compound	space group	functional	remark	result
V(BF4)2	C2/m	r²SCAN+U+rVV10	-	energy above hull 37 meV/atom; density 2.96 g/cm³
TaAsO4	C2/m	r²SCAN+rVV10	-	energy above hull 43 meV/atom; cohesive energy 6.13 eV/atom; density 6.38 g/cm³; formation energy with spin-orbit coupling -2.322 eV/atom
ErTmO2S	P3m1	r2SCAN meta-GGA	4f levels left out	energy above hull 1 meV/atom; density 8.49 g/cm³
cesium rhenium oxide (Cs5ReO6)	C2/m	r2SCAN meta-GGA	-	energy above hull 0.0 meV/atom; cohesive energy 4.10 eV/atom; density 5.97 g/cm³; formation energy with spin-orbit coupling -1.760 eV/atom
sodium magnesium indium fluoride (NaMg2InF8)	Cmmm	r2SCAN meta-GGA	-	energy above hull 28 meV/atom; cohesive energy 4.50 eV/atom; density 3.78 g/cm³
Na2Hf(BO3)2	R-3	r2SCAN meta-GGA	-	energy above hull 0.0 meV/atom; cohesive energy 6.28 eV/atom; density 4.65 g/cm³; formation energy with spin-orbit coupling -2.827 eV/atom
magnesium gallium chromium selenide (Mg3Ga2Cr12Se24)	I-4m2	r2SCAN meta-GGA	-	energy above hull 2 meV/atom; cohesive energy 3.69 eV/atom; density 5.05 g/cm³
cadmium indium chloride (Cd3In2Cl8)	C2/m	r²SCAN+rVV10	-	energy above hull 39 meV/atom; cohesive energy 2.79 eV/atom; density 3.74 g/cm³
AgPdF6	P-1	r2SCAN meta-GGA	-	energy above hull 5 meV/atom; cohesive energy 2.94 eV/atom; density 5.14 g/cm³
Sm2(Se2O5)2(SeO3)	P21/c	r²SCAN+rVV10	4f levels left out	energy above hull 0.0 meV/atom; density 5.03 g/cm³
indium tin oxide (In2SnO5)	Cmcm	r2SCAN meta-GGA	-	energy above hull 58 meV/atom; cohesive energy 4.58 eV/atom; density 6.29 g/cm³; formation energy with spin-orbit coupling -1.795 eV/atom
cesium uranium chloride (Cs3UCl8)	P63mc	r²SCAN+U	-	energy above hull 21 meV/atom; density 3.69 g/cm³
K2ZnPu3O12	P-1	r2SCAN meta-GGA	-	energy above hull 89 meV/atom; cohesive energy 4.92 eV/atom; density 5.70 g/cm³; formation energy with spin-orbit coupling -2.393 eV/atom
gadolinium dioxymonocyanamide	P-3m1	r2SCAN meta-GGA	-	energy above hull 0.0 meV/atom; cohesive energy 6.73 eV/atom; density 6.31 g/cm³
BaCuPo2O7	Ama2	r2SCAN meta-GGA	-	energy above hull 43 meV/atom; cohesive energy 4.05 eV/atom; density 7.33 g/cm³; formation energy with spin-orbit coupling -1.194 eV/atom
lithium triniobate	C2/c	r2SCAN meta-GGA	-	energy above hull 0.0 meV/atom; cohesive energy 6.50 eV/atom; density 4.98 g/cm³
Hf2ZrNi4Sb4	I-42m	r2SCAN meta-GGA	-	energy above hull 0.0 meV/atom; cohesive energy 4.98 eV/atom; density 8.88 g/cm³; formation energy with spin-orbit coupling -0.688 eV/atom
thallium cerium copper selenide (Tl2CeCu2Se4)	C2/m	r²SCAN+rVV10	-	energy above hull 0.0 meV/atom; cohesive energy 4.01 eV/atom; density 7.41 g/cm³; formation energy with spin-orbit coupling -0.856 eV/atom
MnN2Cl2	C2/m	r²SCAN+rVV10	-	energy above hull 5 meV/atom; cohesive energy 4.15 eV/atom; density 2.39 g/cm³
potassium trifluoroargentate(II)	Pnma	r2SCAN meta-GGA	-	energy above hull 0.0 meV/atom; density 4.21 g/cm³
cesium rubidium beryllium bromide (CsRbBe2Br6)	C2/c	r²SCAN+rVV10	-	energy above hull 71 meV/atom; cohesive energy 3.31 eV/atom; density 3.22 g/cm³
lanthanum carbide (La4C7)	P21/c	r2SCAN meta-GGA	-	energy above hull 12 meV/atom; cohesive energy 6.59 eV/atom; density 5.48 g/cm³
K2Ca2AsP	P4mm	r²SCAN+rVV10	-	energy above hull 1 meV/atom; cohesive energy 3.15 eV/atom; density 2.30 g/cm³
copper indium iridium oxide (Cu2InIrO6)	C2/c	r²SCAN+U	-	energy above hull 139 meV/atom; density 7.43 g/cm³; formation energy with spin-orbit coupling -1.007 eV/atom